DFT results

The (010) surface of K3CeP2S8 (P21/c) (ending in K over K and S, from the bulk band edges) was studied in HSE06, where its surface ionization potential equals 5.21 eV.
Within r²SCAN, a nanosheet of MgB₂F₈ (C2/m, no. 12) (1 monolayer) is found to have a surface ionization potential of 11.18 eV.
zinc citrate dihydrate(001) (P1̄, no. 2) (HO-terminated, with O beneath, from the bulk band edges) was studied in HSE06, where its surface ionization potential equals 7.95 eV.
Within HSE06, C₁₇H₉Cl₂NO₃Pb(111̄) (P1̄, no. 2) (terminated by H (out of C₂HCl), with C, 2 H, 2 C, 2 C, OH, C₂Cl (out of C₂HCl) and Cl beneath, from the bulk band edges) is found to have a surface ionization potential of 6.29 eV.
6H-zinc sulfide(213̄0) (ZnS-terminated, with ZnS beneath, from the bulk band edges) was studied in r²SCAN, where its surface ionization potential equals 6.46 eV. In the lab, ZnS (phase not stated) shows a surface ionisation energy of 7.5 eV.
Within LDA, ZnCaO₂(001) (Pnma, no. 62) (16.0 Å slab) is found to have a surface ionization potential of 6.35 eV.
Within r²SCAN, the (110) surface of Zn2BeO3 (Imm2) (ending in half a plane of O over Zn, from the bulk band edges) is found to have a surface ionization potential of 5.83 eV.
Within HSE06, NbCuO₃(110) (C2/m, no. 12) (O-terminated, with O and NbO beneath, from the bulk band edges) is found to have a surface ionization potential of 7.04 eV.
ZnCd₂O₃(110) (Imm2, no. 44) (terminated by half a layer of O, with Cd beneath, from the bulk band edges) was studied in r²SCAN, where its surface ionization potential equals 5.50 eV.
Within r²SCAN, the (100) surface of MgSn2O3 (Pnma) (ending in O over MgSn and Sn, from the bulk band edges) is found to have a surface ionization potential of 4.89 eV.
HfCa₂S₄(010) (Cmmm, no. 65) (terminated by half a layer of HfS₂, with S beneath, from the bulk band edges) was studied in r²SCAN, where its surface ionization potential equals 6.33 eV.
Within r²SCAN+D3(BJ), ordered Sn₀.₂₅Ge₀.₇₅(010) (Imm2, no. 44) (6.8 Å layer with hydrogen surface passivation) is found to have a surface ionization potential of 4.47 eV.
InAg₂BSe₄(102) (I4̄, no. 82) (Se-terminated, with Ag₂InBSe₂ beneath, from the bulk band edges) was studied in HSE06, where its surface ionization potential equals 5.96 eV.
Within WC, MgBa₂O₃(001) (C2/c, no. 15) (6.2 Å slab) is found to have a surface ionization potential of 3.52 eV.
Within HSE06, CdSb₂(010) (Pna2₁, no. 33) (Cd-terminated, with Sb and Sb beneath, from the bulk band edges) is found to have a surface ionization potential of 4.49 eV.
Within HISS, the (100) surface of In3Ga2As3Sb2 (Imm2) (6.5 Å film) is found to have a surface ionization potential of 5.09 eV.
ZnK₃H₅(100) (I4/mcm, no. 140) (K-terminated, with 2 H beneath, from the bulk band edges) was studied in HSE06, where its surface ionization potential equals 4.36 eV.
Within r²SCAN+D3(BJ)-ATM, Ag₂NaAsO₄(100) (I4̄2m, no. 121) (7.4 Å slab) is found to have a surface ionization potential of 5.90 eV.
Within r²SCAN+D3(BJ), a nanosheet of 16H polytype of cadmium iodide (P6₃mc, no. 186) (1 monolayer) is found to have a surface ionization potential of 6.65 eV.
The (110) surface of Ag2MgFeF7 (Imma) (ending in half a plane of F over F and F, from the bulk band edges) was studied in r²SCAN+U, where its surface ionization potential equals 6.72 eV.
The (100) surface of K3Co2F7 (C2) (ending in F over K, from the bulk band edges) was studied in r²SCAN+U, where its surface ionization potential equals 4.73 eV.
Within r²SCAN, Al₂Mg₃Se₆(0001) (R3̄m, no. 166) is found to have a surface ionization potential of 5.17 eV.
Within r²SCAN, InBa₂SbSe₅(010) (Cmc2₁, no. 36) is found to have a surface ionization potential of 5.53 eV.
Within vdW-DF3-opt1, ZnNa₂SiSe₄(100) (I4̄, no. 82) (16.6 Å slab) is found to have a surface ionization potential of 5.88 eV.